DFT results

| formula | space group | system | theory | result |
|---|---|---|---|---|
| Ba3BO3P | P63/mmc | C_P, at the defect's most favorable μ limit | r2SCAN with HSE06 band edges | formation energy (charge +2, Fermi level at VBM) 2.22 eV; formation energy (charge +1, Fermi level at VBM) 2.33 eV; formation energy (charge 0, Fermi level at VBM) 3.06 eV; formation energy (charge -1, Fermi level at VBM) 4.46 eV |
| Ta2VW3 | P4/mmm | - | r2SCAN | second-order elastic constant C11 369 GPa; second-order elastic constant C12 196 GPa; second-order elastic constant C13 200 GPa; second-order elastic constant C33 373 GPa; second-order elastic constant C44 49.9 GPa; second-order elastic constant C66 57.5 GPa |